{"compound": "alpha-Co", "space_group": "P6_3/mmc", "system": "+1% uniaxial strain along [1-100]", "method": "r2SCAN meta-GGA", "remark": "doubtful", "average Fermi velocity [10⁵ m/s]": 3.609}
{"compound": "orthorhombic Ir1 Ru1 W2", "space_group": "Cmmm", "method": "DFT-LDA", "remark": "doubtful", "average Fermi velocity [10⁵ m/s]": 5.546}